Y4ZnN3 [P63/mmc, hexagonal] / HSE / highest Zn on-site moment magnitude within atom-centered spheres 0.12 Bohr magnetons
SrPt3As [P4mm] / r²SCAN / mean Bader atomic volume of strontium 16.8 Å^3 / mean Bader atomic volume of platinum 21.3 Å^3 / mean Bader atomic volume of arsenic 16.1 Å^3